Task: estimate the r²SCAN result for Ga2Al3P3As2 in Imm2.
Answer: conventional cell volume 427.0 Å³ and number of formula units Z 2

Q: What does LDA give for Rb2ScRuO6 in Fm-3m?
A: The volume of the unit cell is 500.7 Å³ and the number of formula units Z is 4.

Q: What does HSE06 give for Ca4SnGeTe6 in C2/m?
A: The volume of the conventional unit cell is 759.5 Å³, the number of atoms in the cell is 24 and the volume per atom is 31.65 Å³.

Q: What does r²SCAN+SOC give for SrCa2Cu in P4mm?
A: The cell volume V (Z = 1) is 137.5 Å³.

Q: What does PBE+U give for FeSbOF6 in Cc?
A: The unit cell volume is 576.0 Å³ and the number of atoms in the cell is 36.

Q: What does PBEsol give for HfNb3O8 in Cmmm?
A: The conventional cell volume (24 atoms) is 284.8 Å³.

Task: estimate the PBEsol result for Sn2Si6C7Ge in R3m.
Answer: volume of the unit cell (hexagonal axes) 610.7 Å³ and number of atoms in the cell 48

Q: What does HSE06 give for InAl3P3Sb in R3m?
A: The cell volume (hexagonal axes) is 571.4 Å³ and the number of formula units Z is 3.

Q: What does HSE06 give for Rb3RhCl5F in Cm?
A: The volume of the unit cell is 675.0 Å³, the number of atoms in the cell is 20 and the volume per atom is 33.75 Å³.

Q: What does PET-OMAD-S (machine-learned potential) give for GeSi5N8 in F-43m?
A: The cell volume is 477.9 Å³, the number of atoms in the cell is 56 and the volume per atom is 8.534 Å³.

Q: What does PBE give for TiNbB2 in Pmn21?
A: The unit cell volume is 88.73 Å³ and the number of formula units Z is 2.

Q: What does r²SCAN give for HfFePt2 in I4/mmm?
A: The cell volume V (Z = 2) is 124.6 Å³.

Task: estimate the PET-OMAD-S (machine-learned potential) result for Zn2SO in P-4m2.
Answer: unit cell volume (Z = 1) 60.57 Å³

Q: What does PW91 give for rock-salt hafnium mononitride in Fm-3m?
A: The unit cell volume is 94.27 Å³ and the number of atoms in the cell is 8.

Q: What does r²SCAN+SOC give for MoPtZn in P4mm?
A: The unit cell volume (6 atoms) is 88.35 Å³ and the volume per atom is 14.73 Å³.

Q: What does vdW-DF-cx give for Sb2SiSe4 in R3m?
A: The unit cell volume (hexagonal axes, 21 atoms) is 513.4 Å³ and the volume per atom is 24.45 Å³.

Q: What does r²SCAN+rVV10 give for BaPd2Bi in Pmmn?
A: The unit cell volume (8 atoms) is 210.1 Å³.

Q: What does PBEsol give for Zn3STe2 in P3m1?
A: The unit cell volume (6 atoms) is 149.1 Å³ and the volume per atom is 24.85 Å³.

Q: What does r²SCAN+U give for CuBe4AlO6 in P63/mmc?
A: The unit cell volume (Z = 2) is 187.2 Å³.

Q: What does r²SCAN+rVV10 give for Ag2BeSiTe4 in I-4?
A: The cell volume (Z = 2) is 441.8 Å³.

Task: estimate the PBE+U result for Eu3Ni6Al2 in Im-3m.
Answer: unit-cell volume 757.7 Å³ and number of formula units Z 4

Task: estimate the PBEsol result for Cu4InSn2Bi in Pmm2.
Answer: cell volume 150.8 Å³ and number of formula units Z 1

Q: What does r²SCAN+rVV10 give for In2AsP in P2/m?
A: The unit cell volume is 217.0 Å³ and the number of formula units Z is 2.

Task: estimate the PET-MAD-S 1.6 (machine-learned potential) result for MoZr2N3 in P-3m1.
Answer: volume of the conventional unit cell (Z = 1) 68.73 Å³

Q: What does r²SCAN+rVV10 give for TlPbSF in R3m?
A: The unit cell volume (hexagonal axes) is 282.0 Å³ and the number of formula units Z is 3.

Q: What does r²SCAN give for ScTi2N3 in I4/mmm?
A: The volume of the conventional unit cell is 120.6 Å³ and the number of atoms in the cell is 12.

Task: estimate the r²SCAN result for Sc3MoN4 in Pm-3m.
Answer: cell volume V (8 atoms) 87.84 Å³

Q: What does r²SCAN give for Ca2ZrO3 in P63/mmc?
A: The volume of the conventional unit cell is 154.7 Å³ and the number of formula units Z is 2.

Q: What does rev-vdW-DF2 give for rock-salt barium monoxide?
A: The unit cell volume (8 atoms) is 169.1 Å³.

Q: What does LDA give for SrPb in Pm-3m?
A: The unit-cell volume (2 atoms) is 63.84 Å³.

Task: estimate the r²SCAN result for Bi3TeO7 in C2221.
Answer: volume of the conventional unit cell 674.1 Å³ and number of formula units Z 4

Task: estimate the HSE12s result for Mg3Pt4Zn in I4/mmm.
Answer: volume of the unit cell 241.3 Å³, number of atoms in the cell 16 and volume per atom 15.08 Å³